Eu2BiSb2 (space group Immm) by PBEsol+SOC (remark: another spin order may be lower) → net moment per formula unit 13.53 μB
trigonal Co3Ag6Sn2Bi (space group P3m1) by r²SCAN+rVV10 (remark: doubtful; another spin order may be lower) → net moment per formula unit 3.72 μB
Nb4CrB6 (space group Cmmm) by GGA-PBEsol (remark: another spin order may be lower) → net moment per formula unit 1.29 μB
NbFeSi (space group Pnma) by r²SCAN → net moment per formula unit 0.00 μB
Mn2TeO6 (space group P42/mnm) by r²SCAN+U → net moment per formula unit 0.00 μB
hexagonal RbBC7 (space group P-6m2) by r²SCAN+rVV10 → net moment per formula unit 0.00 μB
Ba3SbI3 (space group Pmma) by r²SCAN+rVV10 → net moment per formula unit 0.00 μB
ReP (space group Pnma) by r²SCAN → net moment per formula unit 0.00 μB
tetragonal OsInGa2 (space group P42/mnm) by GGA-PBE → net moment per formula unit 0.00 μB
tetragonal manganese(II) selenide (space group P4/nmm) by r²SCAN+rVV10 → net moment per formula unit 0.00 μB
tetragonal bismuth zinc titanate (space group P4mm) by HSE → net moment per formula unit 0.00 μB
trigonal VSbCl (space group P3m1) by PBE+D3(BJ) (remark: not the ground state) → net moment per formula unit 1.11 μB
tetragonal SrPtGe3 (space group I4mm) by GGA-PBE → net moment per formula unit 0.00 μB
tetragonal WRe2AlSi (space group I4mm) by r²SCAN → net moment per formula unit 0.00 μB
triclinic In8Tc(PF6)7F6 (space group P-1) by HSEsol (remark: the magnetic order is undecided) → net moment per formula unit 2.00 μB
monoclinic Co6Pd (space group C2/m) by GGA-PBE (remark: another spin order may be lower) → net moment per formula unit 10.34 μB
hexagonal Hf2Ni12P7 (space group P-6) by r²SCAN → net moment per formula unit 0.00 μB
monoclinic Au3SnP7 (space group P21/m) by r²SCAN+rVV10 → net moment per formula unit 0.00 μB
tetragonal rubidium tetrafluoroaurate(III) (space group I4/mcm) by r²SCAN+rVV10 → net moment per formula unit 0.00 μB
orthorhombic CoCuC2 (space group Amm2) by GGA-PBEsol → net moment per formula unit 0.00 μB
orthorhombic Ce2Li2O2TeS (space group Imma) by GGA-PBEsol (remark: another spin order may be lower) → net moment per formula unit 2.0 μB
monoclinic Rb2KEuF6 (space group P21/c) by r²SCAN → net moment per formula unit 6.0 μB
KTl8SbTe6 (space group I4/m) by r²SCAN+rVV10 → net moment per formula unit 0.00 μB
tetragonal Cd4SeS3 (space group I-42m) by HSE → net moment per formula unit 0.00 μB